Computed values

r2SCAN meta-GGA gives B2 RuAl (Pm-3m) a PDOS(E_F) of ruthenium 4d orbitals per eV per atom of Ru of 1.32 and a PDOS(E_F) of aluminum 3p orbitals per eV per atom of Al of 0.16.
r2SCAN meta-GGA gives Ca3SbBO3 (P63/mmc) a 2p-projected electron count per O site in the occupied bands of 5.2 and a DOS-weighted average of E − E_VBM over occupied O 2p states of -4.59 eV.